According to HSE, Cd replacing Ga adjacent to Li replacing Ga (CdGa–LiGa) in gallium mononitride (remark: shallow levels aren't counted) has a lowest stable charge of -3 e.

According to HSE, a vacant Si site (VSi) in zircon (ZrSiO₄) (remark: v_Si can rearrange into a lower defect; shallow levels aren't counted) has a lowest stable charge of -4 e.